Simulation summary

V2NbBaO8 (#164) by HSE06 -> theoretical bandgap Eg for a single spin orientation 4.49 eV
Pu2Tl2Cl7 (#65) by HSE06 -> theoretical bandgap Eg for a single spin orientation 4.69 eV
UFeRbS3 (#63) by HSE06 -> theoretical bandgap Eg for a single spin orientation 3.24 eV
CaYMn2O6 (Pmc21) by HSE06 -> theoretical bandgap Eg for a single spin orientation 4.72 eV